Computed values

- nickel chromium oxide (NiCr3O6) in R3, No. 146, transition: Néel: HSE06 fit to orders mean-field Néel temperature by the fit to orders in HSE06 190 K, Curie-Weiss temperature by the fit to orders in HSE06 -13 K